rhombohedral HfSHBr (space group No. 160) was studied in MACE-MPA-0+D3(BJ) (machine-learned potential), where its modulus of rigidity (Hill average) equals 32.02 GPa, its polycrystalline Young's modulus (Hill) equals 82.85 GPa, its stiffness matrix element C11 equals 206.9 GPa, its stiffness matrix element C12 equals 82.21 GPa, its stiffness matrix element C13 equals 9.64 GPa and its stiffness matrix element C33 equals 80.89 GPa.
Within r²SCAN+rVV10, Si72H23N5 glass (2.150 g/cc) (remark: a learned potential made the glass; this method failed its lab check; its conductivities tend to be low) is found to have a diffuson thermal conductivity (Allen-Feldman) at room temperature of 0.568 W/(m·K) and a thermal diffusivity κ/(ρc) at room temperature of 0.329 mm²/s.
The (0001) facet of rhombohedral AgInSe2 (space group No. 166) (top layer a half-occupied layer of In, then Se) was studied in r2SCAN meta-GGA, where its specific surface energy equals 0.53 J m⁻².
hexagonal NbVN2 (space group No. 194) was studied in r2SCAN meta-GGA, where its volume equals 9.9 Å³/atom.
tetragonal Zr3Au5 (space group No. 123) was studied in r2SCAN meta-GGA, where its free-carrier plasma frequency equals 2.48 eV, its r.m.s. Fermi speed equals 3.13 ×10⁵ m/s, its ρ0λ product equals 27.0 ×10⁻¹⁶ Ω m², its lowest plasma frequency ωp equals 1.97 eV, its ħω_p (max) equals 2.70 eV and its figure of merit ρλ along the optimal transport axis equals 23.2 ×10⁻¹⁶ Ω m².
Within r²SCAN+rVV10, ZrCoBi(110) on a SiB3(010) substrate is found to have a work of separation of 2.68 J m⁻², a minimum interfacial distance of 2.14 angstrom and an interface dipole (ID) of -0.82 eV.
V_F in monoclinic Ge3F8 (space group No. 14) (Wyckoff position 4e (0.33, 0.19, 0.04), at the chemical potential limit most favorable to the defect) was studied in r²SCAN+rVV10 with HSE06 band edges, where its energy of formation for net charge +1 with the electron chemical potential at the VBM equals -1.78 eV, its energy of formation for net charge 0 with the electron chemical potential at the VBM equals 1.49 eV and its energy of formation for net charge -1 with the electron chemical potential at the VBM equals 3.79 eV.
Within r2SCAN meta-GGA, orthorhombic Lu2Mo4Ga3C3 (space group No. 63) is found to have a volume of 14.4 Å³/atom.
Within r²SCAN+rVV10 with HSE06 band edges, Al_Zr in monoclinic ZrSnF6 (space group No. 13) (at the allowed chemical potentials that minimize its formation energy) (remark: further charges may be stable) is found to have an energy of formation for net charge 0 with the electron chemical potential at the VBM of 2.56 eV and an energy of formation for net charge -1 with the electron chemical potential at the VBM of 4.12 eV.
Within GFN1-xTB (tight binding), Sn5Si3 (space group P-4m2) (remark: without LO-TO splitting) is found to have a maximum zone-center phonon frequency (no LO-TO splitting) of 392 cm-1.
Within HSE06 hybrid DFT, N on P's site in RuP3 (space group P-1) (site 2i at 0.16 0.78 0.34) (remark: further charges may be stable) is found to have an ε(0/−1) − Ev of 1.28 eV and an Ec − ε(0/−1) of 0.65 eV.
Within r2SCAN meta-GGA, hexagonal K7LiTe (space group No. 187) is found to have a volume of 61.8 Å³/atom.